- RuGe [Pnma]: r²SCAN stiffness coefficient c44 81.9 GPa, stiffness coefficient c55 90.1 GPa, stiffness coefficient c66 121 GPa
- ZnGaAl2 [P4/mmm]: r²SCAN D(EF) 0.34 per eV per atom
- Ti2FeCoSi [Cm]: r²SCAN formation energy from the elements -0.52 eV per atom
- ErBi2O4Cl [P4/mmm], Bi on Er's site: r2SCAN with HSE06 band edges (remark: further charges may be stable) FWHM at room temperature of the luminescence from electron capture by a centre of charge +1 0.53 eV
- V4WCr3 [Pmmm]: r²SCAN interband ε2 at 0.5 eV 63, interband ε2 at 0.75 eV 35, interband ε2 at 1 eV 28, interband ε2 at 1.25 eV 17, interband ε2 at 1.5 eV 18, interband ε2 at 2 eV 26
- CsIrF6 [P-1]: r²SCAN energy above the hull (EAH) 0.0 meV atom⁻¹, cohesion energy 3.80 eV per atom, theoretical density 5.15 g/cm^3, formation energy with SOC -2.192 eV per atom
- InAs(110) [F-43m] on an AgAlTe2(110) [I-42d] substrate, fit 2: r2SCAN+rVV10 (remark: this method missed its lab check) valence band offset ΔEv (positive if lower in the substrate) 0.13 eV, conduction band offset ΔEc (positive if lower in the substrate) -1.42 eV
- Ti3MoC4 [R-3m]: r²SCAN unit-cell parameter a 3.057 Å, c 30.12 Å